Computed values

| Crystal | Symmetry | Case | Method | Remark | Result |
|---|---|---|---|---|---|
| wurtzstannite Cu2ZnSnS4 | - | Zn on the Sn site, at the allowed chemical potentials that minimize its formation energy | r2SCAN with HSE06 band edges | - | E_f(q = 0, EF = E_VBM) 2.14 eV; E_f(q = -1, EF = E_VBM) 2.23 eV; E_f(q = -2, EF = E_VBM) 2.63 eV |
| Ag2InGaSe4 | I-4 | Se vacancy, in the growth that favours it most | r2SCAN+rVV10 with HSE06 band edges | further charges may be stable | E_f(q = +2, EF = E_VBM) 1.11 eV; E_f(q = 0, EF = E_VBM) 1.63 eV; E_f(q = -1, EF = E_VBM) 2.75 eV; E_f(q = -2, EF = E_VBM) 4.24 eV |
| Ca4GeN4 | #14 | substitutional Sb impurity at the Ge site, at the allowed chemical potentials that minimize its formation energy | r2SCAN with HSE06 band edges | further charges may be stable | E_f(q = -1, EF = E_VBM) 6.44 eV |
| Ca2(Se2O5)(SeO3) | P-1 | N on O's site, site 2i at 0.25 0.07 0.96, in the growth that favours it most | r2SCAN with HSE06 band edges | - | E_f(q = +3, EF = E_VBM) 0.39 eV; E_f(q = +2, EF = E_VBM) 0.94 eV; E_f(q = +1, EF = E_VBM) 2.15 eV; E_f(q = 0, EF = E_VBM) 3.81 eV; E_f(q = -1, EF = E_VBM) 6.12 eV |
| 4H-SiC | P63mc | interstitial Co, in the growth that favours it most | r2SCAN with HSE06 band edges | - | E_f(q = +3, EF = E_VBM) 3.12 eV; E_f(q = +2, EF = E_VBM) 3.13 eV; E_f(q = +1, EF = E_VBM) 3.74 eV; E_f(q = 0, EF = E_VBM) 5.15 eV; E_f(q = -1, EF = E_VBM) 7.00 eV |
| Sc4SeS5 | C2/m | S vacancy, site 4i at 0.34 0 0.67, in the growth that favours it most | r2SCAN with HSE06 band edges | further charges may be stable | E_f(q = +2, EF = E_VBM) -1.90 eV; E_f(q = +1, EF = E_VBM) -0.98 eV; E_f(q = 0, EF = E_VBM) -0.01 eV |
| Bi2WO4(TeO3)2 | #15 | substitutional Co impurity at the Te site, at the allowed chemical potentials that minimize its formation energy | r2SCAN+rVV10 with HSE06 band edges | further charges may be stable | E_f(q = +1, EF = E_VBM) 2.38 eV; E_f(q = 0, EF = E_VBM) 2.91 eV; E_f(q = -1, EF = E_VBM) 3.96 eV; E_f(q = -2, EF = E_VBM) 6.08 eV; E_f(q = -3, EF = E_VBM) 10.17 eV |
| CaAgBi | #186 | Ca on the Ag site, at the allowed chemical potentials that minimize its formation energy | r2SCAN+rVV10 with HSE06 band edges | - | E_f(q = +1, EF = E_VBM) 1.43 eV; E_f(q = 0, EF = E_VBM) 1.55 eV; E_f(q = -1, EF = E_VBM) 2.46 eV |
| K2Pb(OH)6 | #148 | substitutional Ba impurity at the K site, in equilibrium with the host's decomposition products | r2SCAN with HSE06 band edges | - | E_f(q = +1, EF = E_VBM) -2.49 eV; E_f(q = -1, EF = E_VBM) 3.90 eV |
| barytocalcite BaCa(CO3)2 | - | O vacancy defect, defect at 4f (0.35, 0.54, 0.11), synthesis conditions under which it forms most readily | r2SCAN with HSE06 band edges | - | E_f(q = +2, EF = E_VBM) -2.67 eV; E_f(q = +1, EF = E_VBM) -0.32 eV; E_f(q = 0, EF = E_VBM) 2.03 eV; E_f(q = -1, EF = E_VBM) 7.44 eV; E_f(q = -2, EF = E_VBM) 13.62 eV |
| CuAu-type InGaP2 | - | In vacancy defect, at the allowed chemical potentials that minimize its formation energy | r2SCAN with HSE06 band edges | - | E_f(q = +3, EF = E_VBM) 1.54 eV; E_f(q = +2, EF = E_VBM) 1.97 eV; E_f(q = +1, EF = E_VBM) 2.18 eV; E_f(q = 0, EF = E_VBM) 3.27 eV; E_f(q = -1, EF = E_VBM) 4.09 eV; E_f(q = -2, EF = E_VBM) 4.83 eV |
| CdS | #186 | substitutional In impurity at the Cd site, 2a site (0, 0, 0), most favorable growth conditions for the defect | r2SCAN+rVV10 with HSE06 band edges | - | E_f(q = +1, EF = E_VBM) -1.65 eV; E_f(q = 0, EF = E_VBM) 0.51 eV |